Calculated properties

We ran r2SCAN meta-GGA on a random alloy of Zr5Ge2.25Pt0.75 (P63/mcm, hexagonal) and found that its enthalpy of mixing is 33.3 meV/atom, its regular-solution coefficient of the mixing energy is 0.473 eV per shared site, its ρ_calc is 7.97 g/cc and its relative volume of mixing ΔV_mix/V_Vegard is 0.4 %. When a random alloy of Ru0.5Re0.5 (P63/mmc, hexagonal) is calculated with r2SCAN meta-GGA, the enthalpy of mixing is -64.7 meV/atom, the regular-solution coefficient of the mixing energy is -0.259 eV per shared site, the ρ_calc is 16.94 g/cc and the relative volume of mixing ΔV_mix/V_Vegard is -0.1 %.